First-principles data

Formula; Symmetry; Method; Result
YCoSi3; No. 107; r²SCAN; "unit cell volume 154.7 Å³; number of formula units Z 2; volume per atom 15.47 Å³"
Ba2NdSbO6; No. 148; r²SCAN; "unit cell volume (hexagonal axes, Z = 3) 474.9 Å³; volume per atom 15.83 Å³"
rock salt sodium hydride; -; BEEF-vdW; "unit cell volume 113.9 Å³; number of formula units Z 4"
pyrite-type MgSe2; -; r²SCAN; "unit cell volume 271.2 Å³; number of atoms in the cell 12"
KIn6; No. 221; GGA-PBEsol; "unit cell volume 322.9 Å³; number of formula units Z 1"
SrCr3Ga5; No. 156; r²SCAN; "unit cell volume 332.6 Å³; number of formula units Z 2"
AuC6F5; No. 63; rev-vdW-DF2; "unit cell volume (48 atoms) 629.1 Å³; volume per atom 13.11 Å³"
LiCdTeI; No. 160; PBEsol+D3(BJ); "unit cell volume (hexagonal axes) 380.6 Å³; number of atoms in the cell 12"
Mn2Ga3; No. 164; r²SCAN; "unit cell volume 79.85 Å³; number of atoms in the cell 5"
Ba2Co2PaO6; R-3m; r²SCAN+U; "unit cell volume (hexagonal axes) 552.8 Å³; number of atoms in the cell 33; volume per atom 16.75 Å³"
Be3Hg2S3Te2; No. 119; GGA-PBEsol; "unit cell volume 427.3 Å³; number of atoms in the cell 20"
AgAuOF2; No. 62; GGA-PBE; unit cell volume (20 atoms) 331.8 Å³
UHf3C4; No. 166; r²SCAN; unit cell volume (hexagonal axes, Z = 3) 317.8 Å³
Y4SbTe4; No. 87; r²SCAN; "unit cell volume 585.5 Å³; number of atoms in the cell 18; volume per atom 32.53 Å³"
Sc4CSe3; No. 65; HISS; "unit cell volume 292.2 Å³; number of atoms in the cell 16"
K4MgSb2; No. 166; HSE; "unit cell volume (hexagonal axes) 965.2 Å³; number of atoms in the cell 21; volume per atom 45.96 Å³"